Simulation summary

Task: estimate the vdW-DF-cx result for the (010) face of Ga3Co6Fe [P21/m, no. 11] (4.0 Å thick).
Answer: net magnetic moment μ 1.05 μB/atom

Task: estimate the r2SCAN meta-GGA result for Ga2Cu4Ca [I4/mmm, no. 139].
Answer: net magnetic moment μ 0.00 μB/atom

Task: estimate the r2SCAN meta-GGA result for Fe9Ta7Sb8 [P-42m, no. 111].
Answer: net magnetic moment μ 0.12 μB/atom

Task: estimate the r2SCAN meta-GGA result for VSrOSe2 [C2/m, no. 12].
Answer: net magnetic moment μ 0.23 μB/atom

Q: What does r2SCAN+rVV10 give for Ba2Eu2Sb2O [I4/mmm]?
A: The net magnetic moment μ is 2.00 μB/atom.

Q: What does r2SCAN meta-GGA give for Ni3V2Si [P63/mmc, no. 194]?
A: The net magnetic moment μ is 0.65 μB/atom.

Task: estimate the DFT-LDA result for Ti2CoAg [I4/mmm].
Answer: net magnetic moment μ 0.00 μB/atom

Task: estimate the r2SCAN meta-GGA result for Pt2IrNi8 [P-1, no. 2].
Answer: net magnetic moment μ 0.73 μB/atom

Q: What does r2SCAN meta-GGA give for Co2VTi3 [P4/mmm, no. 123]?
A: The net magnetic moment μ is 0.08 μB/atom.

Q: What does r2SCAN meta-GGA give for ZnRb2CsF6 [P21/c, no. 14]?
A: The net magnetic moment μ is 0.10 μB/atom.

Q: What does r2SCAN+rVV10 give for LaSF [P4/nmm]?
A: The net magnetic moment μ is 0.00 μB/atom.

Q: What does r2SCAN meta-GGA give for CuBaP2O7 [P-1, no. 2]?
A: The net magnetic moment μ is 0.00 μB/atom.